## tetragonal calcium zinc germanide CaZnGe (space group P4/nmm, tetragonal)
HSE06 hybrid DFT results
unit cell volume: 128.4 Å³
number of formula units Z: 2

## trigonal NaCs2At3 (space group P-3m1, trigonal)
DFT-LDA results
unit cell volume (6 atoms): 285.9 Å³

## orthorhombic hafnium vanadium oxide HfVO4 (space group Cmmm, orthorhombic)
PET-OMat-S (machine-learned potential) results
unit cell volume: 138.4 Å³
number of atoms in the cell: 12

## monoclinic nickel beryllium germanide Ni8BeGe3 (space group Pm, monoclinic)
r2SCAN meta-GGA results
unit cell volume (12 atoms): 131.9 Å³

## rhombohedral La2TeO6 (space group R-3, rhombohedral)
PET-OMat-S (machine-learned potential) results
unit cell volume (hexagonal axes, 27 atoms): 409.4 Å³

## monoclinic Ga4NP2As (space group Pm, monoclinic)
PET-MAD-S 1.6 (machine-learned potential) results
unit cell volume: 146.3 Å³
number of formula units Z: 1

## orthorhombic chromium molybdenum oxide Cr2MoO9 (space group Cmmm, orthorhombic)
PET-MAD-S 1.6 (machine-learned potential) results
unit cell volume: 320.5 Å³
number of formula units Z: 2

## orthorhombic Mo-Rh-Cu compound Mo2RhCu5 (space group Amm2, orthorhombic)
DFT (PBEsol) results
unit cell volume (16 atoms): 203.8 Å³
volume per atom: 12.74 Å³

## orthorhombic silver gallium oxide AgGaO2 (space group Pna21, orthorhombic)
r2SCANh results
unit cell volume: 217.0 Å³
number of atoms in the cell: 16

## monoclinic CeBrCl2 (space group Pm, monoclinic)
PET-OMat-S (machine-learned potential) results
unit cell volume (8 atoms): 226.7 Å³
volume per atom: 28.34 Å³

## monoclinic hafnium zirconium nitride HfZrN (space group P2/m, monoclinic)
HSE06 hybrid DFT results
unit cell volume (Z = 2): 95.43 Å³

## Zr2Ni3Si4 (space group P-3m1)
DFT (PBEsol) results
unit cell volume (Z = 1): 137.0 Å³

## trigonal Cd2OS (space group P3m1, trigonal)
r2SCANh results
unit cell volume: 81.52 Å³
number of atoms in the cell: 4

## orthorhombic Na3PO4 (space group Pmn21, orthorhombic)
r2SCAN meta-GGA results
unit cell volume (Z = 2): 216.8 Å³

## monoclinic BaSiB2O6 (space group P21, monoclinic)
r2SCAN meta-GGA results
unit cell volume: 208.0 Å³
number of atoms in the cell: 20

## tetragonal Ba-Mn-Cu compound BaMnCu2 (space group P4/mmm, tetragonal)
DFT (PBEsol) results
unit cell volume: 76.35 Å³
number of atoms in the cell: 4

## orthorhombic CSe2 (space group Cmce, orthorhombic)
r2SCAN+rVV10 results
unit cell volume (12 atoms): 338.9 Å³
volume per atom: 28.25 Å³

## orthorhombic magnesium tin oxide Mg2SnO4 (space group Cmmm, orthorhombic)
r2SCAN meta-GGA results
unit cell volume: 162.5 Å³
number of atoms in the cell: 14

## rhombohedral Au-In-Bi compound Au6In5Bi (space group R32, rhombohedral)
HSE06 hybrid DFT results
unit cell volume (hexagonal axes, 36 atoms): 828.8 Å³

## monoclinic CrCd31O16Te16 (space group C2, monoclinic)
r2SCAN meta-GGA results
unit cell volume: 3023 Å³
number of atoms in the cell: 128

## hexagonal zirconium mercury nitride Zr2HgN (space group P63/mmc, hexagonal)
r2SCAN meta-GGA results
unit cell volume (Z = 2): 138.3 Å³

## hexagonal lanthanum ruthenium boride LaRu3B2 (space group P6/mmm, hexagonal)
DFT (PBEsol) results
unit cell volume (6 atoms): 79.75 Å³
volume per atom: 13.29 Å³

## tetragonal PdAgNi8La4Sb6 (space group I-42m, tetragonal)
DFT (PBEsol) results
unit cell volume (40 atoms): 761.1 Å³

## hexagonal indium carbide InC6 (space group P6/mmm, hexagonal)
DFT (PBE) results
unit cell volume: 112.4 Å³
number of formula units Z: 1